Simulation summary

- magnesium cadmium nickel telluride (Mg3CdNi2Te6) (Pm, no. 6): SevenNet-l3i5 (machine-learned potential) conventional cell volume 360.0 Å³, number of formula units Z 1
- hexagonal indium nitride: MACE-MPA-0 (machine-learned potential) cell volume V (Z = 2) 64.68 Å³
- barium strontium ruthenium oxide (Ba2SrRuO6) (I4/m, no. 87): r2SCAN cell volume 310.2 Å³, number of formula units Z 2
- calcium manganese oxide (Ca6MnO8) (Fm-3m, no. 225): r2SCAN+U volume of the conventional unit cell 825.0 Å³, number of atoms in the cell 60